Calculations on NiTi2S4 in Fd-3m with DFT (r2SCAN) yield a field gradient's asymmetry (S) of 0.00, a quadrupole coupling size (S) of 2.83 MHz and a highest NQR line (S) of 1.41 MHz.
With r2SCAN+rVV10, we obtain for La2IrBr in R-3m a field gradient's asymmetry (La) of 0.00, a field gradient Vzz (Br) of 2.06 ×10²¹ V/m² and a field gradient's asymmetry (Br) of 0.00.
Calculations on HfZrAu in I4mm with DFT (r2SCAN) yield a field gradient's asymmetry (Hf) of 0.00, a field gradient Vzz (Zr) of 0.21 ×10²¹ V/m² and a field gradient's asymmetry (Zr) of 0.00.
Calculations on BaSr2Ge in Cmcm with DFT (r2SCAN) yield a field gradient's asymmetry (Ba) of 0.49 and a field gradient's asymmetry (Sr) of 0.82.
With DFT (r2SCAN), we obtain for ordered YMg0.5Zn0.5 in P4/mmm a field gradient's asymmetry (Zn) of 0.00, a quadrupole coupling size (Zn) of 1.00 MHz and a highest NQR line (Zn) of 0.300 MHz.
With DFT (r2SCAN), we obtain for TiCoNi2 in P4/mmm a field gradient's asymmetry (Ni) of 0.20, a quadrupole coupling size (Ni) of 6.47 MHz and a highest NQR line (Ni) of 3.26 MHz.
With DFT (r2SCAN), we obtain for Cs2LiIr(CN)6 in Fm-3m a field gradient's asymmetry (N) of 0.00, a quadrupole coupling size (N) of 3.97 MHz and a highest NQR line (N) of 2.98 MHz.
Calculations on HfRhIrGa in I-4m2 with DFT (r2SCAN) yield a field gradient's asymmetry (Hf) of 0.00, a field gradient Vzz (Rh) of 2.90 ×10²¹ V/m² and a field gradient's asymmetry (Rh) of 0.00.
With DFT (r2SCAN), we obtain for spinel MgSc2Se4 a field gradient's asymmetry (Se) of 0.00.
With DFT (r2SCAN), we obtain for HfIr3Ga2 in P4/mmm a field gradient's asymmetry (Hf) of 0.00, a field gradient Vzz (Ga) of -1.07 ×10²¹ V/m² and a field gradient's asymmetry (Ga) of 0.00.
Calculations on HfPt4Zn2In in P4/mmm with DFT (r2SCAN) yield a field gradient's asymmetry (Hf) of 0.00, a field gradient Vzz (In) of 3.06 ×10²¹ V/m² and a field gradient's asymmetry (In) of 0.00.
Calculations on CaPt3AuB in P6/mmm with DFT (r2SCAN) yield a field gradient's asymmetry (B) of 0.00.
Calculations on LiNi2P2 in I4/mmm with DFT (r2SCAN) yield a field gradient's asymmetry (P) of 0.00.
With DFT (r2SCAN), we obtain for TaRhIrAl in I-4m2 a field gradient's asymmetry (Ta) of 0.00, a field gradient Vzz (Rh) of -4.03 ×10²¹ V/m² and a field gradient's asymmetry (Rh) of 0.00.
With DFT (r2SCAN), we obtain for Sc2MgPt4Ga in R-3m a field gradient's asymmetry (Ga) of 0.00, a quadrupole coupling size (Ga) of 1.39 MHz and a highest NQR line (Ga) of 0.695 MHz.
With DFT (r2SCAN), we obtain for the 99Ru Mössbauer spectrum of VMnRuIr in F-43m a field gradient's asymmetry (Ru) of 0.00.
Calculations on La6CuAu in I4/mmm with DFT (r2SCAN) yield a field gradient's asymmetry (Cu) of 0.00.
Calculations on Sc2SbS in R-3m with DFT (r2SCAN) yield a field gradient's asymmetry (S) of 0.00, a quadrupole coupling size (S) of 2.93 MHz and a highest NQR line (S) of 1.46 MHz.
Calculations on TaPd2Pt in I4/mmm with DFT (r2SCAN) yield a field gradient's asymmetry (Ta) of 0.00, a quadrupole coupling size (Ta) of 253 MHz, a field gradient Vzz (Pd) of 0.66 ×10²¹ V/m² and a field gradient's asymmetry (Pd) of 0.00.
With DFT (r2SCAN), we obtain for La3Pt13B2 in P6/mmm a field gradient's asymmetry (B) of 0.00.
With DFT (r2SCAN), we obtain for K3CeF8 in Pm-3m a field gradient's asymmetry (F) of 0.00.
Calculations on LaCu3Pd4O12 in Im-3 with r2SCAN+U yield a field gradient's asymmetry (O) of 0.83, a quadrupole coupling size (O) of 8.62 MHz and a highest NQR line (O) of 2.34 MHz.
Calculations on SrGd2O4 in Fd-3m with DFT (r2SCAN) yield a field gradient's asymmetry (O) of 0.01, a quadrupole coupling size (O) of 0.686 MHz and a highest NQR line (O) of 0.206 MHz.
Calculations on Ac(BH4)3 in Fm-3c with DFT (r2SCAN) yield a field gradient's asymmetry (H) of 0.17, a quadrupole coupling size (H) of 0.121 MHz and a highest NQR line (H) of 0.096 MHz.
Calculations on HgRe2O8 in P-3 with r2SCAN+rVV10 yield a field gradient's asymmetry (Re) of 0.00.